First-principles data

Calculations on CuPt-ordered Ga₂PAs with LDA yield a unit-cell volume (hexagonal axes, 12 atoms) of 254.0 Å³ and a volume per atom of 21.16 Å³. Calculations on LiAcS₂ in No. 19 with r²SCAN yield a unit-cell volume of 439.8 Å³ and a number of atoms in the cell of 16. Calculations on RhPtCu2Te8 in C2/m with WC yield a unit-cell volume of 579.7 Å³, a number of atoms in the cell of 24 and a volume per atom of 24.15 Å³. With r²SCAN+rVV10, we obtain for lutetium metaphosphate in No. 9 a cell volume V (52 atoms) of 723.3 Å³ and a volume per atom of 13.91 Å³. With optB88-vdW, we obtain for SnFBr in No. 12 a cell volume of 321.6 Å³ and a number of formula units Z of 4. Calculations on MgHfAs₂ in No. 12 with PET-OMat-S (machine-learned potential) yield a unit cell volume of 166.7 Å³ and a number of formula units Z of 2. With MACE-MPA-0+D3(BJ) (machine-learned potential), we obtain for K₆TaNbO₁₆ in No. 5 a volume of the unit cell (48 atoms) of 753.6 Å³. Calculations on rock-salt sodium fluoride in No. 225 with PBEsol yield a unit cell volume (8 atoms) of 100.2 Å³. With PET-OMAD-S (machine-learned potential), we obtain for Zr₂CdZn₆ in No. 191 a volume of the conventional unit cell of 148.0 Å³ and a number of formula units Z of 1. Calculations on TaTi₂C₃ in No. 164 with PBE yield a volume of the unit cell (6 atoms) of 63.58 Å³. Calculations on RbPbInCl₄ in No. 107 with r²SCAN+rVV10 yield a unit cell volume (Z = 2) of 500.8 Å³. With PBEsol, we obtain for AgSnCl₃ in No. 1 a unit cell volume (Z = 1) of 151.1 Å³. With r²SCAN, we obtain for YRh2Ga2 in I4/mmm a cell volume V of 176.3 Å³ and a number of atoms in the cell of 10. Calculations on lutetium monotelluride in No. 187 with r²SCAN yield a unit-cell volume of 55.66 Å³ and a number of formula units Z of 1. Calculations on Mn₃O₂(TeO₃)₂ in No. 5 with r²SCAN+U+rVV10 yield a conventional cell volume of 351.8 Å³ and a number of formula units Z of 2. With PBE, we obtain for VMnRh2 in Fm-3m a cell volume V of 222.9 Å³ and a number of atoms in the cell of 16.